Computed values

crystal	symmetry	case	theory	electronic heat capacity coefficient γ [mJ/(mol K²)]
Hf-Ni compound HfNi3	Pm-3m, #221	at the lattice parameters of HfIr3	PBEsol+DMFT	6.092
magnesium lanthanum nickel silicide (MgLaNi2Si2)	P-3m1, #164	(11-20) face, 8.2-Å-thick slab	PBEsol+DMFT	13.368
Ti-Ta-Ru-Co compound Ti3TaRu3Co	P4mm, #99	-	PBEsol+DMFT	23.080
lithium rhodium lead silicide (Li4Rh4PbSi3)	I4mm, #107	-	PBEsol+DMFT	6.10
PdIr7Si4	I-42m	-	PBEsol+DMFT	20.35
Hf2MoIn	P4/mmm	at 6 GPa	PBEsol+DMFT	5.400
V-Ni-Pd compound VNi2Pd	P4/mmm, #123	-	PBEsol+DMFT	56.80
manganese aluminum germanide (MnAl2Ge)	Cmcm, #63	(010)-plane biaxial strain: -1.5%	PBEsol+DMFT	12.952